VPtGa [P63/mmc] / MS0 (remark: not the ground state; doubtful) / cell volume V 84.57 Å³ / number of formula units Z 2
Sc6O [#162] / r²SCAN / cell volume V 147.7 Å³ / number of formula units Z 1
LaScAl6 [#187] / r²SCAN / cell volume V (8 atoms) 159.2 Å³
GeSi2 [#12] / PET-OMat-S (machine-learned potential) / cell volume V (Z = 4) 256.6 Å³
C14H14N4O6 [#2] / PET-OMat-S+D3(BJ) (machine-learned potential) / cell volume V 335.6 Å³ / number of atoms in the cell 38
Ga2S2Te [#109] / GGA-PBEsol / cell volume V (Z = 4) 504.2 Å³
GeSi3O8 [P2/m] / PET-OMat-S (machine-learned potential) / cell volume V 101.4 Å³ / number of formula units Z 1
rock-salt TlBr [Fm-3m] / AFQMC / cell volume V 292.6 Å³ / number of formula units Z 4
K3Bi3TiS8 [#166] / r2SCAN+rVV10 / cell volume V (hexagonal axes) 1218 Å³ / number of atoms in the cell 45
MnSnSb [#70] / GGA-PBE / cell volume V (Z = 16) 989.8 Å³ / volume per atom 20.62 Å³
CsAgO2 [#63] / r²SCAN / cell volume V 386.8 Å³ / number of atoms in the cell 16
HgZnCl4 [#112] / HSE06+D3 / cell volume V 314.6 Å³ / number of formula units Z 2
CaB2SiO6 [#148] / MACE-MPA-0 (machine-learned potential) / cell volume V (hexagonal axes, Z = 3) 290.6 Å³
HfZrO4 [I41/a] / revPBE / cell volume V (24 atoms) 280.1 Å³
AgPS2 [#99] / HSEsol / cell volume V 71.65 Å³ / number of atoms in the cell 4 / volume per atom 17.91 Å³
zinc-blende BN / LDA / cell volume V 46.04 Å³ / number of formula units Z 4
CaZn2Sb2 [#164] / PET-OMat-S (machine-learned potential) / cell volume V (5 atoms) 130.9 Å³ / volume per atom 26.18 Å³
TiGe2O6 [#21] / GGA-PBE / cell volume V (Z = 2) 325.9 Å³
Tl2WF6 [#139] / r2SCAN+rVV10 / cell volume V (18 atoms) 309.1 Å³ / volume per atom 17.17 Å³
willemite-II Si3N4 [I-43d] / LDA / cell volume V (Z = 4) 263.5 Å³
CaInAs [P3m1] / GGA-PBEsol / cell volume V 80.07 Å³ / number of formula units Z 1
IrAgBi6 [C2/m] / r2SCAN+rVV10 / cell volume V (Z = 4) 969.3 Å³
TaCoRu [P63/mmc] / r²SCAN / cell volume V 81.59 Å³ / number of atoms in the cell 6
Hf5ZrOs4 [#123] / r²SCAN / cell volume V 181.3 Å³ / number of formula units Z 1